Calculated properties

With HSE06+D3(BJ), we obtain for Ge3Ga3Sb3Se2S (P31m) a unit cell volume of 305.0 Å³ and a number of formula units Z of 1. Calculations on Hf₃PbC (Cmcm) with r²SCAN yield a unit cell volume of 375.2 Å³, a number of formula units Z of 4 and a volume per atom of 18.76 Å³. With rev-vdW-DF2, we obtain for Pd₂InMg (Fm3̄m) a unit cell volume of 270.9 Å³ and a number of formula units Z of 4. Calculations on LiGaSSe (I2₁2₁2₁) with PBEsol yield a volume of the unit cell (16 atoms) of 340.0 Å³.